We ran r²SCAN on Er7Au2Te2 (space group C2/m) (remark: 4f levels left out) and found that its total DOS at the Fermi energy calculated with SOC is 0.58 per eV per atom.
When Hf4MnSb2 (space group I4/mcm) is calculated with r²SCAN, the total DOS at the Fermi energy calculated with SOC is 0.54 per eV per atom.
When WMnRh2 (space group I4/mmm) is calculated with r²SCAN, the total DOS at the Fermi energy calculated with SOC is 0.49 per eV per atom and the cohesive energy with SOC is 5.57 eV atom⁻¹.
When Hf2Fe3Si4 (space group Cmce) is calculated with r²SCAN, the total DOS at the Fermi energy calculated with SOC is 0.40 per eV per atom and the cohesive energy with SOC is 5.46 eV atom⁻¹.
When Hf4CuC2 (space group Cmcm) is calculated with r²SCAN, the total DOS at the Fermi energy calculated with SOC is 0.40 per eV per atom and the cohesive energy with SOC is 6.87 eV atom⁻¹.
When Ca2Rh4InSb3 (space group P-4m2) is calculated with r²SCAN, the total DOS at the Fermi energy calculated with SOC is 0.53 per eV per atom.
When La3Sc7Pt4 (space group C2/m) is calculated with r²SCAN, the total DOS at the Fermi energy calculated with SOC is 1.10 per eV per atom and the cohesive energy with SOC is 5.11 eV atom⁻¹.
When W3Al (space group Cmcm) is calculated with r²SCAN, the total DOS at the Fermi energy calculated with SOC is 0.24 per eV per atom and the cohesive energy with SOC is 6.60 eV atom⁻¹.
We ran r²SCAN on EuOsGeSi (space group P2_1/m) and found that its total DOS at the Fermi energy calculated with SOC is 0.90 per eV per atom.
We ran r²SCAN on LaFeHf2N4 (space group Cmcm) and found that its total DOS at the Fermi energy calculated with SOC is 0.18 per eV per atom and its cohesive energy with SOC is 6.46 eV atom⁻¹.
We ran r2SCAN+rVV10 on Sr2Y2Bi2P (space group I4/mmm) and found that its total DOS at the Fermi energy calculated with SOC is 0.61 per eV per atom.
We ran r²SCAN on Ba3Au3O (space group C2/m) and found that its total DOS at the Fermi energy calculated with SOC is 0.58 per eV per atom.
We ran r²SCAN on Th2OsSi3 (space group Fmmm) and found that its total DOS at the Fermi energy calculated with SOC is 0.53 per eV per atom.
We ran r2SCAN+rVV10 on Bi3SbTe2 (space group C2/c) and found that its total DOS at the Fermi energy calculated with SOC is 0.55 per eV per atom.
When CaCePt2As2 (space group P-3m1) is calculated with r²SCAN, the total DOS at the Fermi energy calculated with SOC is 0.83 per eV per atom.
When Ti2WFe5B2 (space group P4/mbm) is calculated with r²SCAN, the total DOS at the Fermi energy calculated with SOC is 0.08 per eV per atom and the cohesive energy with SOC is 5.47 eV atom⁻¹.
When Ca5PtAu4 (space group P4/mmm) is calculated with r²SCAN, the total DOS at the Fermi energy calculated with SOC is 0.49 per eV per atom.
We ran r²SCAN on Ti2CoIr2AuAl2 (space group P-4m2) and found that its total DOS at the Fermi energy calculated with SOC is 0.51 per eV per atom.
When Ni3Pt (space group Pmmn) is calculated with r²SCAN, the total DOS at the Fermi energy calculated with SOC is 1.21 per eV per atom and the cohesive energy with SOC is 4.76 eV atom⁻¹.
We ran r²SCAN on Am2Ta2O7 (space group Fd-3m) and found that its total DOS at the Fermi energy calculated with SOC is 0.61 per eV per atom.
When Hf2MoMn3 (space group R-3m) is calculated with r²SCAN, the total DOS at the Fermi energy calculated with SOC is 0.52 per eV per atom.
When La2Rh4Sb3 (space group Cmce) is calculated with r²SCAN, the total DOS at the Fermi energy calculated with SOC is 0.62 per eV per atom.
We ran r²SCAN on NaHg6Tl (space group P4/mmm) and found that its total DOS at the Fermi energy calculated with SOC is 0.31 per eV per atom.
We ran r2SCAN+rVV10 on La2YMgTe5 (space group Cmc21) and found that its total DOS at the Fermi energy calculated with SOC is 0.32 per eV per atom.